First-principles data

[r2SCAN with HSE06's opening] amorphous SiO2/largely crystalline HfO2 with an oxide layer of 75% Tb and 25% Ca (remark: a learned potential made the glass; 4f levels left out): calculated slab bandgap = 4.911 eV
[r2SCAN with HSE06's opening] amorphous SiO2/largely crystalline HfO2 with an oxide layer of 75% Sr and 25% La (remark: a learned potential made the glass): calculated slab bandgap = 4.723 eV
[r2SCAN with HSE06's opening] amorphous SiO₂/largely crystalline HfO₂ with a layer of Pm oxide at 10.9×10¹⁴ cations/cm² (remark: a learned potential made the glass; this method failed its lab check; 4f levels left out): calculated slab bandgap = 4.798 eV
[r2SCAN with HSE06's opening] amorphous SiO₂/predominantly crystalline HfO₂ with an oxide layer of 50% neodymium and 50% scandium (remark: a learned potential made the glass; 4f levels left out): calculated slab bandgap = 4.956 eV